Calculated properties

LiTcO<sub>4</sub>·3H<sub>2</sub>O in P6<sub>3</sub>mc, #186 was studied in r²SCAN and r²SCAN+rVV10, where its optical permittivity ε<sub>opt</sub> equals 2.76, its lattice contribution to the permittivity ε<sub>latt</sub> equals 2.70, its optical refractive index equals 1.66, its refractive index anisotropy (Δn) equals 0.069, its electronic zero-frequency reflectivity R(0) equals 0.062 and its electronic part of the polarisability (α<sub>el</sub>) equals 12.3 Å³ per formula unit.
Zn<sub>2</sub>RuZr<sub>3</sub> in P-3m1, #164 was studied in r2SCAN, where its lattice parameter along the a axis equals 4.648 Å and its cell parameter along the c axis equals 5.780 Å.
Mn<sub>2</sub>SiF<sub>8</sub> in C2/m, #12 was studied in r²SCAN+U, where its E<sub>f</sub> equals -3.15 eV/atom.
Au<sub>2</sub>PdBa<sub>5</sub>N in Cmc2<sub>1</sub>, #36 was studied in r2SCAN, where its DOS at E<sub>F</sub> equals 0.60 per eV per atom.
The (0001) surface of Mg<sub>4</sub>Ca<sub>3</sub> in P6<sub>3</sub>/m, #176 (d<sub>slab</sub> = 10.9 Å) was studied in rMS-RPBEl, where its computed band gap equals 0.00 eV.
Within r2SCAN, W<sub>2</sub>InLiO<sub>8</sub> in C2/c, #15 is found to have a bulk modulus K of 101 GPa.
Within DD-RSH-CAM, the point defect Sn<sub>In</sub> in In<sub>2</sub>Ba<sub>3</sub>O<sub>6</sub> in I4/mmm, #139 is found to have a (+1/0) CTL above the VBM of 3.09 eV and a (+1/0) CTL below the CBM of 0.01 eV.
Within PBEsol, BiInRb<sub>2</sub>IBr<sub>5</sub> in P1, #1 is found to have an average volume per atom of 39.9 Å3/atom.